Computed values

With HSE, we obtain for NaCaScF6 (P3) an enthalpy of formation of -3.81 eV/atom.
With GGA-PBEsol, we obtain for monoclinic Cu1 Ir1 Pt1 (C2/m, no. 12) an enthalpy of formation of 0.06 eV/atom.